Simulation summary

When RuPtAl2 in P4/mmm is calculated with HSE06, the bulk modulus is 225 GPa.
We ran r2SCAN on cubic Ca2NH in Fd-3m, cubic and found that its bulk modulus is 59 GPa.